First-principles data

BeSnSb2 [I-42d] by DFT (PBEsol) -> volume of the unit cell 440.8 Å³, number of formula units Z 4
fcc Ni by DFT (PBE) -> cell volume V 43.58 Å³, number of atoms in the cell 4, volume per atom 10.89 Å³